First-principles data

When N in place of Si at the interface of TiSi(001) on Si(111) (1.95×10¹⁴ per cm²) is calculated with DFT-r2SCAN (remark: another sort of site lies lower; the contact is strongly strained; a lone dopant may differ; an idealized interface; this method failed its lab check), the energy relative to the main interface site (as an interstitial, in the interface) is -0.25 eV, the energy relative to the main interface site (in place of Si, in the third atomic layer of TiSi) is 0.95 eV, the energy relative to the main interface site (as an interstitial, in the interior of TiSi) is 0.42 eV and the energy relative to the main interface site (in place of Si, in the interior of TiSi) is 1.20 eV.
We ran DFT-HSE06 on selenium substituted for germanium or silicon at the interface of Si$_{0.5}$Ge$_{0.5}$ grown on Si(111) (1.95×10¹⁴ per cm²) (remark: the alloy is an ordered stand-in) and found that its energy relative to the main interface site (in place of Si, in the interior of Si) is 0.00 eV, its energy relative to the main interface site (in place of Si, in the third atomic layer of Si) is 0.00 eV, its energy relative to the main interface site (in place of Si, in the first atomic layer of Si) is 0.04 eV and its energy relative to the main interface site (in place of Ge, in the interior of Si0.5Ge0.5) is 0.00 eV.
When lead substituted for germanium or silicon at the interface of Si$_{0.75}$Ge$_{0.25}$ grown on Si(110) (1.19×10¹⁴ per cm²) is calculated with DFT-r2SCAN (remark: the alloy is an ordered stand-in), the energy relative to the main interface site (in place of Si, in the interior of Si) is 0.02 eV, the energy relative to the main interface site (in place of Si, in the fifth atomic layer of Si) is 0.03 eV, the energy relative to the main interface site (in place of Si, in the third atomic layer of Si) is 0.01 eV, the energy relative to the main interface site (in place of Si, in the second atomic layer of Si) is 0.01 eV, the energy relative to the main interface site (in place of Si, in the first atomic layer of Si) is 0.00 eV and the energy relative to the main interface site (in place of Si, in the first atomic layer of Si0.75Ge0.25) is 0.01 eV.
We ran DFT-r2SCAN on interstitial fluorine segregated at the TiGe$_2$(010)/Ge(001) interface (1.24×10¹⁴ per cm²) (remark: another sort of site lies lower; the contact is strongly strained; an idealized interface; this method failed its lab check) and found that its energy relative to the main interface site (as an interstitial, in the interior of Ge) is 1.59 eV, its energy relative to the main interface site (in place of Ge, in the first atomic layer of TiGe2) is -0.59 eV, its energy relative to the main interface site (as an interstitial, in the interface) is 0.00 eV, its energy relative to the main interface site (as an interstitial, in the interior of TiGe2) is 1.35 eV and its energy relative to the main interface site (in place of Ge, in the interior of TiGe2) is 1.19 eV.
When the GaAs/Ge(110) heterojunction with P replacing an interfacial Ge atom (1.46×10¹⁴ per cm²) is calculated with DFT-r2SCAN, the energy relative to the main interface site (in place of Ge, in the interior of Ge) is 0.13 eV, the energy relative to the main interface site (in place of Ge, in the fourth atomic layer of Ge) is 0.13 eV, the energy relative to the main interface site (in place of Ge, in the second atomic layer of Ge) is 0.14 eV and the energy relative to the main interface site (in place of Ge, in the first atomic layer of Ge) is 0.00 eV.